Computed values

Rb6AlSb3 (P2_1/m), holes by r2SCAN with spin–orbit coupling (remark: The undoped crystal's own electrons and holes change the coefficient by 10 μV/K or more up to 10¹⁸ per cm³ at 600 K and up to 10¹⁹ at 900 K, and the second set's often at heavier doping and lower temperature too. Those values, of which some even have their sign reversed, hang on the gap, and on giving electrons and holes the same relaxation time. r2SCAN usually makes a gap too narrow. HSE06 gives these bands a gap of 0.89 eV) -> Seebeck coefficient at 900 K and a carrier concentration of 1e+18 cm⁻³ -258 μV K⁻¹, Seebeck coefficient at 900 K and a carrier concentration of 1e+19 cm⁻³ 394 μV K⁻¹, Seebeck coefficient at 900 K and a carrier concentration of 1e+20 cm⁻³ 267 μV K⁻¹, Seebeck coefficient at 900 K and a carrier concentration of 1e+21 cm⁻³ 75 μV K⁻¹